Simulation summary

formula & space group & theory & result \\
\hline
triclinic MgB$_2$H$_6$ & No. 1 & r²SCAN shifted to the HSE06 gap & refractive index at long wavelengths 1.46; electronic permittivity 2.13; refractive index at 589 nm 1.48; birefringence at long wavelengths 0.018; birefringence at 589 nm 0.019; Abbe number 38 \\
KMnPO4 & P-1 & r²SCAN+U shifted to the HSE06 gap & refractive index at long wavelengths 1.59; electronic permittivity 2.52; refractive index at 589 nm 1.60; birefringence at long wavelengths 0.007; birefringence at 589 nm 0.008; Abbe number 62 \\
cubic AgYFr$_2$Cl$_6$ & No. 225 & r²SCAN+rVV10 shifted to the HSE06 gap & refractive index at long wavelengths 1.76; electronic permittivity 3.11; refractive index at 589 nm 1.79; Abbe number 43; onset of direct absorption at 1 per μm 5.76 eV; calculated onset above band gap 0.45 eV \\
monoclinic BiSr$_4$O$_7$ & No. 4 & r²SCAN shifted to the HSE06 gap & refractive index at long wavelengths 1.95; electronic permittivity 3.79; refractive index at 589 nm 2.07; birefringence at long wavelengths 0.098; birefringence at 589 nm 0.181; onset of direct absorption at 1 per μm 2.48 eV \\
monoclinic TiGa$_2$SrO$_6$ & No. 15 & r²SCAN shifted to the HSE06 gap & refractive index at long wavelengths 1.82; electronic permittivity 3.31; refractive index at 589 nm 1.85; birefringence at long wavelengths 0.083; birefringence at 589 nm 0.087; Abbe number 38 \\
rhombohedral ordered Cd$_{0.5}$Zn$_{0.5}$Te & No. 160 & r²SCAN+rVV10 shifted to the HSE06 gap & refractive index at long wavelengths 2.71; electronic permittivity 7.36; refractive index at 589 nm 3.03; birefringence at long wavelengths 0.023; birefringence at 589 nm 0.077; onset of direct absorption at 1 per μm 1.78 eV \\
orthorhombic C$_9$H$_{11}$ClCu$_2$O$_{10}$ & No. 63 & r²SCAN+rVV10 shifted to the HSE06 gap & refractive index at long wavelengths 1.61; electronic permittivity 2.59; refractive index at 589 nm 1.63; birefringence at long wavelengths 0.223; birefringence at 589 nm 0.240; Abbe number 35 \\
C3H6N8 & P-1 & r²SCAN+rVV10 shifted to the HSE06 gap & refractive index at long wavelengths 1.80; electronic permittivity 3.23; refractive index at 589 nm 1.83; birefringence at long wavelengths 0.427; birefringence at 589 nm 0.462; Abbe number 33 \\
Sr2Mg2P3 & C2/m & r²SCAN shifted to the HSE06 gap & refractive index at long wavelengths 2.72; electronic permittivity 7.41; refractive index at 589 nm 3.07; birefringence at long wavelengths 0.144; birefringence at 589 nm 0.289; onset of direct absorption at 1 per μm 1.37 eV \\
orthorhombic SrRbCs$_2$F$_5$ & No. 71 & r²SCAN shifted to the HSE06 gap & refractive index at long wavelengths 1.46; electronic permittivity 2.12; refractive index at 589 nm 1.47; birefringence at long wavelengths 0.006; birefringence at 589 nm 0.006; Abbe number 80 \\
Ca2SnGeSe4 & P2/m & r²SCAN+rVV10 shifted to the HSE06 gap & refractive index at long wavelengths 3.05; electronic permittivity 9.32; refractive index at 589 nm 3.56; birefringence at long wavelengths 0.067; birefringence at 589 nm 0.221; onset of direct absorption at 1 per μm 1.96 eV \\
monoclinic MgCeK$_2$Te$_4$ & No. 10 & r²SCAN+rVV10 shifted to the HSE06 gap & refractive index at long wavelengths 2.61; electronic permittivity 6.84; refractive index at 589 nm 3.19; birefringence at long wavelengths 0.347; birefringence at 589 nm 0.640; onset of direct absorption at 1 per μm 1.68 eV \\
orthorhombic PaAgCaS$_4$ & No. 74 & r²SCAN+rVV10 shifted to the HSE06 gap & refractive index at long wavelengths 2.43; electronic permittivity 5.91; refractive index at 589 nm 2.63; birefringence at long wavelengths 0.162; birefringence at 589 nm 0.187; Abbe number 7.4 \\
triclinic C$_{18}$H$_{15}$NO$_6$ & No. 2 & r²SCAN+rVV10 shifted to the HSE06 gap & refractive index at long wavelengths 1.72; electronic permittivity 2.96; refractive index at 589 nm 1.76; birefringence at long wavelengths 0.240; birefringence at 589 nm 0.272; Abbe number 28 \\
monoclinic PdCdNa$_2$F$_6$ & No. 14 & r²SCAN shifted to the HSE06 gap & refractive index at long wavelengths 1.53; electronic permittivity 2.33; refractive index at 589 nm 1.54; birefringence at long wavelengths 0.078; birefringence at 589 nm 0.086; Abbe number 44 \\
monoclinic PuBi$_2$Li$_3$Se$_6$ & No. 12 & r²SCAN shifted to the HSE06 gap & refractive index at long wavelengths 2.82; electronic permittivity 7.94; refractive index at 589 nm 3.06; birefringence at long wavelengths 0.100; birefringence at 589 nm 0.130; onset of direct absorption at 1 per μm 2.97 eV \\
tetragonal Fe$_2$CoF$_8$ & No. 121 & r²SCAN+U shifted to the HSE06 gap & refractive index at long wavelengths 1.66; electronic permittivity 2.76; refractive index at 589 nm 1.70; birefringence at long wavelengths 0.025; birefringence at 589 nm 0.027; Abbe number 26 \\
Y3TiO5(OH)3 & P21/m & r²SCAN shifted to the HSE06 gap & refractive index at long wavelengths 1.88; electronic permittivity 3.55; refractive index at 589 nm 1.91; birefringence at long wavelengths 0.016; birefringence at 589 nm 0.016; Abbe number 46 \\
rhombohedral ZrAc$_3$Rb$_3$O$_8$ & No. 166 & r²SCAN shifted to the HSE06 gap & refractive index at long wavelengths 1.82; electronic permittivity 3.31; refractive index at 589 nm 1.85; birefringence at long wavelengths 0.099; birefringence at 589 nm 0.109; Abbe number 34 \\
orthorhombic CuGd$_2$CsS$_4$ & No. 63 & r²SCAN+rVV10 shifted to the HSE06 gap & refractive index at long wavelengths 2.42; electronic permittivity 5.84; refractive index at 589 nm 2.60; birefringence at long wavelengths 0.132; birefringence at 589 nm 0.200; onset of direct absorption at 1 per μm 2.80 eV \\
3R-copper gallium oxide & - & r²SCAN shifted to the HSE06 gap & refractive index at long wavelengths 2.13; electronic permittivity 4.55; refractive index at 589 nm 2.21; birefringence at long wavelengths 0.223; birefringence at 589 nm 0.274; onset of direct absorption at 1 per μm 4.45 eV \\
monoclinic SrGe$_2$Br$_6$ & No. 14 & r²SCAN+rVV10 shifted to the HSE06 gap & refractive index at long wavelengths 2.07; electronic permittivity 4.29; refractive index at 589 nm 2.17; birefringence at long wavelengths 0.083; birefringence at 589 nm 0.094; Abbe number 15 \\
monoclinic InTeBr & No. 14 & r²SCAN+rVV10 shifted to the HSE06 gap & refractive index at long wavelengths 2.46; electronic permittivity 6.07; refractive index at 589 nm 2.71; birefringence at long wavelengths 0.153; birefringence at 589 nm 0.203; onset of direct absorption at 1 per μm 2.64 eV \\
trigonal HfRh$_2$Sr$_4$O$_9$ & No. 150 & r²SCAN shifted to the HSE06 gap & refractive index at long wavelengths 2.08; electronic permittivity 4.31; refractive index at 589 nm 2.13; birefringence at long wavelengths 0.192; birefringence at 589 nm 0.215; Abbe number 28 \\